Computed values

Sc3AsTe3 (P63/m), (10-10) surface, ending in Te over Sc; r²SCAN+rVV10; outer atoms move out from slab middle (Te) 0.15 Å
AlPoI (P21/c); r²SCAN+rVV10; mean Bader basin volume (Al) 9.7 Å³; mean Bader basin volume (Po) 50.2 Å³; mean Bader basin volume (I) 52.0 Å³
amorphous Ge38In19Se43; r²SCAN+rVV10 (remark: a learned potential made the glass; its conductivities tend to be high); Cahill-Pohl minimum thermal conductivity at 300 K 0.41 W/(m K); Cahill-Pohl minimum thermal conductivity at high temperature 0.42 W/(m K); longitudinal speed of sound 3.17 km/s; transverse speed of sound 1.73 km/s
CsHgBiBr3Cl3 (P1); r²SCAN+D4; mean electronic relative permittivity 3.104; long-wavelength refractive index (mean over directions) 1.762